delta-AlO(OH) in Pmn21, orthorhombic / DFT-r2SCAN / cell volume V (Z = 2) 56.40 Å³
trigonal LiYMg8 in P3m1, trigonal / DFT-r2SCAN / cell volume V (Z = 1) 236.9 Å³
tetragonal Ba3Ga2O6 in I4/mmm, tetragonal / DFT-r2SCAN / cell volume V (Z = 2) 339.7 Å³
monoclinic VNi2 in C2/m, monoclinic / SG4 / cell volume V (6 atoms) 66.23 Å³